Computed values

formula & space group & functional & bulk modulus K [GPa] \\
\hline
tetragonal Co4MnHf5 & No. 123 & r2SCAN & 156 \\
orthorhombic RhCoMgS4 & No. 74 & r2SCAN & 107 \\
cubic MnZr3O & No. 221 & HISS & 140 \\
monoclinic AgIrLa2 & No. 11 & r2SCAN & 55 \\
Ni5CdP & P4/mmm & SevenNet-l3i5 (machine-learned potential) & 163 \\
trigonal FeMnGe & No. 164 & r2SCAN & 96 \\
cubic Al3GaAs4 & No. 215 & r2SCAN & 75 \\
tetragonal La5Si2Sb & No. 140 & r2SCAN & 52 \\
orthorhombic AlGa3Hf2 & No. 65 & r2SCAN & 116 \\
orthorhombic Bi2S2Se & No. 71 & PET-OMat-S+D3(BJ) (machine-learned potential) & 36 \\
Y6In3O & Cmc21 & r2SCAN & 57 \\
trigonal RhLaPoO6 & No. 149 & PET-MAD-S 1.6 (machine-learned potential) & 127 \\